First-principles data

r2SCAN+U+rVV10 run on LiTiV₂F₁₅ (space group R3c) finished: shear modulus = 15 GPa, Young's modulus = 36 GPa
r2SCAN+rVV10 run on non-crystalline Hf₀.₈₇Si₀.₁₃O₁.₈N₀.₁₄ (remark: a learned potential made the glass) finished: Cahill-Pohl minimum thermal conductivity at 300 K = 0.94 W/(m K), Cahill-Pohl minimum thermal conductivity at high temperature = 1.0 W/(m K), longitudinal speed of sound = 4.94 km/s, transverse speed of sound = 2.55 km/s
r2SCAN+U run on CrSbO4 (space group Cmmm) finished: sizes of spin moments (with spin-orbit coupling, Cr) = 2.44 μB
r²SCAN run on RbKBa₂Sb₂ (space group P6̄m2), at the lattice parameters of CsKBa₂Sb₂ finished: mean distance to the nearest neighbour = 3.608 Å, mean distance from the Rb site to its 14 nearest neighbours = 3.987 Å
HSE run on GaAlAsP (space group I212121) finished: energy of formation = -0.6 eV per atom
r²SCAN run on ScCu₂Au (space group Pmmn) finished: interband ε2 (0.5 eV) = 76, interband ε2 (0.75 eV) = 31, interband ε2 (1 eV) = 24, interband ε2 (1.25 eV) = 18, interband ε2 (1.5 eV) = 13, interband ε2 (2 eV) = 13
r2SCAN with HSE06 band edges run on wolframite-type magnesium molybdate, hydrogen at an interstitial site, optimal growth conditions for forming the defect (remark: further charges may be stable) finished: formation energy with Fermi level at valence band top (charge +1) = -2.65 eV, formation energy with Fermi level at valence band top (charge 0) = 0.41 eV
r²SCAN run on Li₂(OH)I (space group Pnma) finished: electron mass (along b) = 0.41 m_e, electron mass (along c) = 0.42 m_e, electron mass (along a) = 0.46 m_e